Computed values

formula	space group	method	result
rhombohedral Rb₂YTe₃O₁₂	R3̄m, No. 166	r²SCAN	cell volume (hexagonal axes) 862.9 Å³; number of formula units Z 3
orthorhombic Cu₂FeSnS₄	Fmm2, No. 42	PET-OMat-S (machine-learned potential)	unit cell volume (32 atoms) 638.7 Å³; volume per atom 19.96 Å³